DFT results

Crystal	Symmetry	Functional	Imaginary part of the interband dielectric function averaged over 800–2500 nm	Average 700–1350 nm optical absorption per particle volume for a small spherical nanoparticle in water [μm² per μm³]	Average 400–700 nm optical absorption per particle volume for a small spherical nanoparticle in water [μm² per μm³]
CuScGe	P-62m	r2SCAN meta-GGA	24.1	4.3	12.1
Pd2Pr3Ge3	Cmcm	r2SCAN meta-GGA	29.6	6.7	15.5
IrRh2	P6_3/mmc	r2SCAN meta-GGA	88.6	1.5	6.9
ordered Hf0.75Zr2.25O	R32	r2SCAN meta-GGA	33.5	4.7	13.3